Simulation summary

potassium holmium beryllium fluoride (KHoBeF6) in No. 11
functional: DFT-r2SCAN
static dielectric constant: 7.0

BaCa6V4O17 in R-3m
functional: DFT-r2SCAN
static dielectric constant: 18.2

cesium mercury selenide (Cs2HgSe2) in No. 55
functional: r²SCAN and r²SCAN+rVV10
static dielectric constant: 6.6

Ba2Ga2TaNbO10 in P-1
functional: DFT-PBEsol
static dielectric constant: 29.2

AsTeSe2 in P1
functional: r²SCAN and r²SCAN+rVV10
static dielectric constant: 9.3

CH7Ga3O in No. 2
functional: r²SCAN+D3(BJ)
static dielectric constant: 4.5

Ag2 S2 Se1 Si1 Te1 Zn1 in No. 1
functional: DFT-PBEsol
remark: doubtful
static dielectric constant: 11.4

zinc nickel manganese oxide (ZnNiMnO4) in No. 91
functional: r²SCAN+U and HSE06
static dielectric constant: 10.9

barium lead titanium oxide (BaPbTi2O6) in No. 107
functional: r²SCANh
static dielectric constant: 73.6

Cl1 O3 Sc1 Sr2 in No. 129
functional: DFT-r2SCAN
static dielectric constant: 25.8